Calculated properties

[r²SCAN+rVV10] glassy As0.25Te0.15Se0.6 (remark: a learned potential made the glass): average Z*(As) = 1.86 e, average Z*(Se) = -0.95 e, average Z*(Te) = 0.73 e
[r²SCAN] In2WO6 in P-31m: highest Gamma-point phonon wavenumber of the calculated cell = 834.6 cm⁻¹
[r²SCAN] LaIr2SnP in P4/nmm, tetragonal: 5s-projected electron count per Sn site in the occupied bands = 1.3, occupied Sn 5s band center relative to the Fermi level = -8.20 eV, 5p-projected electron count per Sn site in the occupied bands = 2.7, occupied Sn 5p band center relative to the Fermi level = -4.03 eV, 3p-projected electron count per P site in the occupied bands = 3.4, occupied P 3p band center relative to the Fermi level = -5.48 eV
[r²SCAN] Au8Zn in Immm, orthorhombic: DOS at EF = 0.29 per eV per atom
[r²SCAN] La2OS2 in P2_1/c, monoclinic: La RMS displacement per axis at 298 K = 0.080 Å, O RMS displacement per axis at 298 K = 0.089 Å, S RMS displacement per axis at 298 K = 0.094 Å
[HISS] Ca2Pd2Cu in Immm, (100) surface, 8.5 Å film: work function φ = 3.04 eV
[r²SCAN+rVV10 with HSE06 band edges] film of cubic CeO2(111) on trigonal SnS2(0001): valence band offset ΔEv (positive if lower in SnS2) = 0.13 eV, conduction band offset ΔEc (positive if lower in SnS2) = 1.33 eV
[PET-OMat-S (machine-learned potential)] FeRu2Al in R-3m: arithmetic mean of the Voigt and Reuss shear moduli = 111.8 GPa, aggregate Young's modulus Y (VRH) = 286.0 GPa, highest Gamma-point phonon wavenumber of the calculated cell = 340.7 cm⁻¹, ν_VRH = 0.279, polycrystalline longitudinal sound velocity = 6.399 km s⁻¹, vt (polycrystal) = 3.544 km s⁻¹
[HSE06+D3(BJ)] C6H8N8O8 in C2/m, monoclinic, under an applied pressure of 3 GPa: calculated minimum vertical band gap = 1.960 eV
[r²SCAN+U] CaFeTeO6 in P-31c: m* of holes parallel to the (001) plane = 3.6 mₑ, hole eff. mass (c direction) = 8.5 mₑ
[r²SCAN] NiRu3P8 in P2/m, monoclinic: ε2^inter(0.5 eV) = 12, ε2^inter(0.75 eV) = 10, ε2^inter(1 eV) = 5.9, ε2^inter(1.25 eV) = 6.6, ε2^inter(1.5 eV) = 5.8, ε2^inter(2 eV) = 10
[r²SCAN+rVV10 with HSE06 band edges] film of cubic perovskite RbCaF3(100) on tetragonal Li2CN2(213): valence band offset ΔEv (positive if lower in Li2CN2) = -4.21 eV, conduction band offset ΔEc (positive if lower in Li2CN2) = -0.41 eV
[r²SCAN] interface between Al3Sn and a-SiO2 (remark: a learned potential made the glass): effective work function = 4.113 eV, separated-electrode WF = 4.234 eV, ideal work of separation with unrelaxed surfaces = 0.441 J m-2
[r²SCAN] Cd2SrWO6 in C2/m: total (electronic + ionic) dielectric constant = 49.9
[r²SCAN] Ca2Pm3Tl4 in P-3m1, Ca 2p core level, reference: calcium, in space group 225: binding energy relative to the Fermi level = 345.74 eV, chemical shift of the core level = -0.46 eV, initial-state term of the binding energy shift ΔEB = -0.59 eV, screening contribution to the core-level shift = 0.13 eV
[r²SCAN] Ca3TaNb3N8 in R-3m, rhombohedral: hyperbolic spectral bandwidth Δ(ħω) = 0.03 eV, interband ε2 averaged over 800–2500 nm = 2.8